LAK gives GaAu (space group P-6m2, no. 187) a unit cell volume of 40.96 Å³ and a number of atoms in the cell of 2.